DFT results

monoclinic CsBiN (C2/m); r2SCAN+rVV10; mean Bader atomic volume of cesium 38.9 Å^3; mean Bader atomic volume of bismuth 47.4 Å^3; mean Bader atomic volume of nitrogen 17.3 Å^3
monoclinic ScWN₃ (P2₁/m); r2SCAN; orientationally averaged effective hole mass (harmonic average) 0.630 m₀; G_Hill 55.92 GPa; isotropic Young's modulus in the Voigt–Reuss–Hill (VRH) scheme 141.9 GPa; ν_VRH 0.269; longitudinal acoustic velocity (polycrystalline average) 5.174 km s⁻¹
tetragonal CaMgTe₂ (P-4m2); PET-OMat-S (machine-learned potential); V/N 39 Å3/atom
amorphous 52SiO₂–48GeO₂ (mol%); r2SCAN (remark: a learned potential made the glass); total dielectric constant (electronic + ionic) 4.415
HgO (P3221), +2% uniaxial strain along [11-20], other dimensions held; r2SCAN+D3(BJ); energy relative to the unstrained structure 0.865 meV atom⁻¹; uniaxial stress (+ tensile, − compressive) 1.192 GPa
tetragonal SrMgSb₂ (I4/mmm); r2SCAN+rVV10; mean Bader effective charge QB of Sr 1.41 e; mean Bader effective charge QB of Mg 1.54 e; mean Bader effective charge QB of Sb -1.48 e
(1 1 0)-oriented monoclinic Cu₂ZnSiTe₂Se₂ surface (C2), outermost layer a half layer of Zn, subsurface Se, from the bulk band edges; HSE06; conduction band minimum below the vacuum level 4.3 eV
BaSr2Pd2 (Cmc21); r2SCAN; ΔHf -0.5 eV/atom
orthorhombic Ba₃Mg₂In₉ (Immm); r2SCAN; N_5d(EF) of Ba in states/(eV·Ba atom) 0.55; N_5s(EF) of In in states/(eV·In atom) 0.086; N_5p(EF) of In in states/(eV·In atom) 0.34
Cs2K2Mg4Sb3As (I4mm); PBEsol; longitudinal acoustic velocity (polycrystalline average) 3.131 km s⁻¹; isotropic aggregate VS 1.816 km s⁻¹; elastic Debye temperature θD 187.9 K
tetragonal Cs₂MoBr₅ (P4/mmm); PBEsol (remark: not the ground state); second-order elastic constant C13 7.29 GPa; second-order elastic constant C33 52.50 GPa; second-order elastic constant C44 6.04 GPa; ν_VRH 0.258; longitudinal acoustic velocity (polycrystalline average) 2.258 km s⁻¹; isotropic aggregate VS 1.289 km s⁻¹
trigonal K₃YOs₂O₉ (P-3m1); r2SCAN; ΔHf -1.9 eV/atom
(0 0 1)-oriented monoclinic Ni₃PtSi₄ surface (P2₁/m), NSP calculation; r2SCAN; work function 4.7 eV
monoclinic CoNi₂ (C2/m); r2SCAN + spin-orbit coupling; magnetocrystalline anisotropy constant 0.21 MJ/m³; magnetocrystalline anisotropy (MCA) 0.014 meV per magnetic atom; anisotropy field 0.44 T; κ (magnetic hardness) 0.43; upper bound on (BH)_max 264 kJ/m³; spin part of the magnetisation 1.20 T
Y3S4 (Cmmm); r2SCAN; volume-normalised absorption cross-section of a small spherical particle in water over 400–700 nm 2.6 μm²/μm³; volume-normalised absorption cross-section of a small spherical particle in water over 700–1350 nm 27 μm²/μm³
orthorhombic MnFe₃O₅ (Cmcm), T/K = 600; r2SCAN+U; 50% quantile of the κL-weighted phonon frequency distribution 88 cm⁻¹; 90% quantile of the κL-weighted phonon frequency distribution 290 cm⁻¹